{"compound": "Ba2ZrTiO6", "space_group": "Fm-3m", "method": "r2SCAN+rVV10", "cell volume [Å³]": 544.8, "number of formula units Z": 4, "volume per atom [Å³]": 13.62}
{"compound": "orthorhombic scandium bismuth selenide Sc3Bi2Se", "space_group": "Immm, No. 71", "method": "PBEsol", "cell volume (12 atoms) [Å³]": 287.7, "volume per atom [Å³]": 23.98}
{"compound": "orthorhombic Ge4TeSe3", "space_group": "Pmn2_1, No. 31", "method": "r2SCAN+rVV10", "cell volume [Å³]": 387.2, "number of formula units Z": 2, "volume per atom [Å³]": 24.20}
{"compound": "InAlPAs", "space_group": "Cm", "method": "PET-OMAD-S (machine-learned potential)", "cell volume [Å³]": 384.2, "number of atoms in the cell": 16, "volume per atom [Å³]": 24.02}
{"compound": "LiBeP", "space_group": "R-3m", "method": "r²SCAN", "cell volume (hexagonal axes) [Å³]": 239.5, "number of formula units Z": 6}
{"compound": "rhombohedral SbAs", "space_group": "R3m, No. 160", "method": "revPBE", "cell volume (hexagonal axes, Z = 3) [Å³]": 167.0}
{"compound": "trigonal intermetallic CsLi5Bi2", "space_group": "P3m1, No. 156", "method": "PBEsol", "cell volume [Å³]": 222.6, "number of formula units Z": 1}
{"compound": "double perovskite TaLa2NaO6", "method": "r²SCAN", "cell volume [Å³]": 277.6, "number of formula units Z": 2}